Calculated properties

Task: estimate the DFT (r2SCAN) result for Sc3RuCu2 (space group P4/mmm).
Answer: cell volume V 100.6 Å³, number of atoms in the cell 6 and volume per atom 16.77 Å³

Task: estimate the DFT (r2SCAN) result for Pt2Zn11 (space group I-43m).
Answer: cell volume (Z = 4) 736.3 Å³

Task: estimate the DFT-PBEsol result for Hf3MnCo2 (space group P-3m1).
Answer: volume of the unit cell 182.2 Å³, number of formula units Z 2 and volume per atom 15.18 Å³

Task: estimate the DFT (r2SCAN) result for lead(II) arsenate (Pb3(AsO4)2) (space group P21/c).
Answer: volume of the conventional unit cell (26 atoms) 400.1 Å³

Task: estimate the DFT (r2SCAN) result for MnRuRhAs (space group P4/nmm).
Answer: unit cell volume 110.7 Å³ and number of atoms in the cell 8

Q: What does DFT (r2SCAN) give for MgBeHg4S6 (space group Cm)?
A: The unit cell volume is 553.2 Å³ and the number of formula units Z is 2.

Task: estimate the HSE12 result for Pd6SbTe2 (space group I4mm).
Answer: unit cell volume (Z = 2) 341.4 Å³

Q: What does DFT (r2SCAN) give for RhNi2Al3 (space group P-3m1)?
A: The unit-cell volume (6 atoms) is 74.05 Å³.

Task: estimate the HSEsol result for Mg6AuCd6Sn12P23 (space group P1).
Answer: conventional cell volume 1186 Å³ and number of formula units Z 1

Q: What does DFT-PBEsol give for Ca2FeCo3Si2P2 (space group C2)?
A: The unit-cell volume (Z = 2) is 279.5 Å³ and the volume per atom is 13.97 Å³.

Task: estimate the SevenNet-l3i5 (machine-learned potential) result for WMoN2 (space group Pmma).
Answer: conventional cell volume 81.80 Å³, number of formula units Z 2 and volume per atom 10.23 Å³

Q: What does hybrid DFT (HSE06) give for CdHgZn2S3Se (space group Cm)?
A: The cell volume is 376.6 Å³ and the number of atoms in the cell is 16.

Task: estimate the MACE-MPA-0 (machine-learned potential) result for BeHgMg2S4 (space group R3m).
Answer: cell volume V (hexagonal axes, Z = 3) 525.9 Å³

Q: What does PET-MAD-S 1.6 (machine-learned potential) give for LaOs2Ga2C (space group P4/mmm)?
A: The cell volume (6 atoms) is 96.91 Å³.

Q: What does r²SCAN+rVV10 give for germanium selenide (GeSe) (space group Cmcm)?
A: The cell volume V is 209.9 Å³ and the number of atoms in the cell is 8.

Q: What does MACE-MPA-0 (machine-learned potential) give for AgZn5 (space group Cmmm)?
A: The unit cell volume (Z = 2) is 183.0 Å³.